SiBPN4 (R3, no. 146)
functional: r2SCAN
hole eff. mass (ab plane): 1.9 mₑ
hole mass parallel to the c-axis: 0.75 mₑ

C14H14FNO2 (P-1, no. 2)
functional: r2SCAN+rVV10
hole mass along an axis tilted 8° from [111]: 5.3 mₑ
hole mass along an axis tilted 16° from [1−1−1]: 7.0 mₑ
effective mass of holes in the [01−1] direction: 15 mₑ

zirconium palladium antimonide Zr3Pd4Sb4 (I-42m, no. 121)
functional: r2SCAN
hole eff. mass (ab plane): 0.51 mₑ
hole mass parallel to the c-axis: 1.6 mₑ

potassium actinium palladium oxide KAcPdO3 (C2/m, no. 12)
functional: r2SCAN
m*h,b: 1.3 mₑ
valence-band hole effective mass at an angle of 2° to c: 9.6 mₑ

SrGd2Al2O7 (I4/mmm)
functional: r2SCAN
hole eff. mass (ab plane): 1.4 mₑ
hole mass parallel to the c-axis: 3.2 mₑ

Hg2GeSe4 (I-4, no. 82)
functional: r2SCAN+rVV10
hole eff. mass (ab plane): 0.67 mₑ
hole mass parallel to the c-axis: 0.69 mₑ

sodium cadmium plutonium sulfide Na2CdPuS4 (P2/m, no. 10)
functional: r2SCAN
hole mass along an axis tilted 12° from [101]: 1.1 mₑ
hole mass along an axis tilted 9° from [10−1]: 2.6 mₑ
m*h,b: 3.4 mₑ

CrTeCl (P3m1, no. 156)
functional: r2SCAN+rVV10
hole eff. mass (ab plane): 0.55 mₑ

thallium erbium yttrium sulfide Tl3Er2YS6 (C2/m, no. 12)
functional: r2SCAN+rVV10
hole effective mass perpendicular to the ab plane: 0.20 mₑ
m*h,b: 0.62 mₑ
hole effective mass along the a axis: 0.63 mₑ

barium calcium vanadium oxide BaCa2V2O8 (R-3, no. 148)
functional: r2SCAN
hole eff. mass (ab plane): 10 mₑ
hole mass parallel to the c-axis: 3.0 mₑ

barium copper aluminum fluoride Ba2CuAlF9 (P21, no. 4)
functional: r2SCAN
m*h,b: 13 mₑ
valence-band hole effective mass at an angle of 6° to c: 13 mₑ
m* of holes at 6° from the normal to (100): 40 mₑ

Bi2CaB4O10 (P-1, no. 2)
functional: r2SCAN
hole mass along an axis tilted 14° from [11−1]: 2.2 mₑ
m* of holes at 17° from the normal to (100): 4.7 mₑ
effective mass of holes at 21° to the b-axis: 7.8 mₑ

Bi4V2O11 (Cm)
functional: r2SCAN
m*h,b: 1.4 mₑ
hole eff. mass (16° from ab-plane normal): 4.3 mₑ
hole effective mass at 16° from the a axis: 9.3 mₑ

potassium lithium bromide KLi2Br3 (Immm, no. 71)
functional: r2SCAN+rVV10
m*h,b: 0.71 mₑ
hole mass parallel to the c-axis: 1.3 mₑ
hole effective mass along the a axis: 2.8 mₑ

bismuth gallium zirconium oxide BiGaZrO5 (C2/c, no. 15)
functional: r2SCAN
m* of holes at 14° from the normal to (100): 0.71 mₑ
m*h,b: 0.84 mₑ
valence-band hole effective mass at an angle of 14° to c: 3.5 mₑ

ordered Ba1.5Sr0.5MgSi2O7 (Cm, no. 8)
functional: r2SCAN
hole mass parallel to the c-axis: 3.2 mₑ
hole effective mass along the a axis: 19 mₑ
m*h,b: 27 mₑ

rubidium strontium cobalt oxide RbSr2CoO4 (Cmcm, no. 63)
functional: r2SCAN+U
hole effective mass along the a axis: 2.0 mₑ
hole mass parallel to the c-axis: 38 mₑ

defect chalcopyrite Ga2CoS4
functional: r2SCAN
hole eff. mass (ab plane): 2.4 mₑ
hole mass parallel to the c-axis: 19 mₑ

barium neodymium titanium oxide BaNd2Ti3O10 (Cmcm, no. 63)
functional: r2SCAN
hole effective mass along the a axis: 0.69 mₑ
hole mass parallel to the c-axis: 5.2 mₑ

C15H19NO2S (P-1)
functional: r2SCAN+rVV10
hole effective mass at 3° from the a axis: 7.7 mₑ
effective hole mass at 12 degrees from the direction perpendicular to the a–c plane: 33 mₑ

C20H17NO8S2 (P1, no. 1)
functional: r2SCAN+rVV10
hole eff. mass (3° from ab-plane normal): 2.9 mₑ
hole mass along an axis tilted 8° from [110]: 12 mₑ
hole mass along an axis tilted 3° from [1−10]: 46 mₑ

C15H13ClN4O2 (P-1, no. 2)
functional: r2SCAN+rVV10
hole effective mass along the a axis: 7.2 mₑ

strontium calcium tin bromide SrCa2SnBr8 (P2/m, no. 10)
functional: r2SCAN+rVV10
hole mass along an axis tilted 12° from [101]: 0.62 mₑ
m*h,b: 1.4 mₑ
hole mass along an axis tilted 15° from [10−1]: 3.0 mₑ

Li2KSiF8 (P-1, no. 2)
functional: r2SCAN
hole mass along an axis tilted 4° from [110]: 3.9 mₑ
hole mass along an axis tilted 4° from [1−10]: 12 mₑ